First-principles data

With GGA-PBEsol, we obtain for Ir₅Ta in C2/m a formation energy of -0.35 eV per atom.